* tetragonal perovskite strontium hafnium oxide, (110) biaxial strain, ε = +1.5%: r²SCAN a 5.765 angstrom, c 8.419 angstrom, density 7.459 g/cm^3, avg. NN distance r_NN 2.196 angstrom, shortest O–neighbor distance in the first coordination shell 2.065 angstrom, distance from O to its farthest first-shell neighbor 2.105 angstrom; vs experiment: unstrained SrHfO3 (orthorhombic perovskite, Pnma): density = 7.6 g/cm³
* 1T-hafnium(IV) telluride (P-3m1): SCAN a 3.970 angstrom, c 6.933 angstrom; vs experiment: a = 3.951, c = 6.659 Å (CdI2 type)
* LaScO2Se (Cmcm), +2.4% strain applied along the [100] axis: HSE06 a 5.595 angstrom, b-axis lattice constant 12.19 angstrom, c 5.351 angstrom, density 5.364 g/cm^3, avg. NN distance r_NN 2.350 angstrom, shortest La–neighbor distance in the first coordination shell 2.411 angstrom
* In4TeSe2S (Cm), (100) biaxial strain, ε = -3%: r2SCAN+D3(BJ) a 17.66 angstrom, b-axis lattice constant 3.941 angstrom, c 6.810 angstrom, density 5.502 g/cm^3, avg. NN distance r_NN 2.602 angstrom, shortest Se–neighbor distance in the first coordination shell 2.606 angstrom
* NaSmP2S6 (P21/c): r2SCAN+D4 a 11.578 angstrom, b-axis lattice constant 7.314 angstrom, c 11.055 angstrom, interaxial angle β 111.48 deg
* CaCN2 (C2/m): PBEsol a 6.343 angstrom, b-axis lattice constant 3.662 angstrom, c 5.363 angstrom, density 2.325 g/cm^3, avg. NN distance r_NN 1.537 angstrom, mean nearest-neighbour (NN) distance of calcium for a coordination number of 6 2.445 angstrom; vs experiment: CaCN2 (trigonal, R-3m): density = 2.29 g/cm³ (293 K)
* Mg2Ni2Si3 (C2/m), pressure: 4 GPa: r²SCAN a 9.059 angstrom, b-axis lattice constant 3.739 angstrom, c 6.209 angstrom, density 4.415 g/cm^3, avg. NN distance r_NN 2.355 angstrom, shortest Si–neighbor distance in the first coordination shell 2.279 angstrom
* xenon(II) fluoride (I4/mmm), -1.5% strain applied along the [001] axis: HSE06+D3 a 4.406 angstrom, c 7.043 angstrom, density 4.111 g/cm^3, avg. NN distance r_NN 1.995 angstrom, shortest F–neighbor distance in the first coordination shell 1.995 angstrom, distance from F to its farthest first-shell neighbor 1.995 angstrom; vs experiment: unstrained XeF2 (tetragonal, I4/mmm): a = 4.315, c = 6.99 Å (single crystal, X-ray and neutron diffraction), density = 4.32 g/cm³ (calculated from crystal structure)
* Ba2MnTeO6 (P4/mmm): r²SCAN a 4.064 angstrom, c 8.403 angstrom, density 6.619 g/cm^3, avg. NN distance r_NN 2.167 angstrom
* LiCu3 (R-3m): r²SCAN a 5.085 angstrom, c 6.178 angstrom, density 7.114 g/cm^3, avg. NN distance r_NN 2.529 angstrom, mean nearest-neighbour (NN) distance of lithium for a coordination number of 12 2.536 angstrom
* monoclinic lanthanum orthotantalate, Cd-on-Ta substitution (CdTa), substituted fraction x = 1/4: r²SCAN a 7.656 angstrom, b-axis lattice constant 5.615 angstrom, c 7.948 angstrom, average distance from the dopant site to its 6 nearest neighbors 2.207 angstrom, change in average atomic volume 2.803 %
* hexagonal cupric sulfide: BEEF-vdW a 3.843 angstrom, c 16.678 angstrom; vs experiment: a = 3.792, c = 16.34 Å (covellite, 298 K, X-ray diffraction)